Calculated properties

[Boltzmann equation in r2SCAN, with O's mass set to 128] Ni2FeSbO6 [R3], temperature: 300, mass of: O, mass: 128.0 (remark: without scattering by spins): lattice thermal conductivity along b at 300 K by the Boltzmann equation in r2SCAN, with one element's mass changed = 6.41 W/(m K), lattice thermal conductivity along c at 300 K by the Boltzmann equation in r2SCAN, with one element's mass changed = 6.07 W/(m K)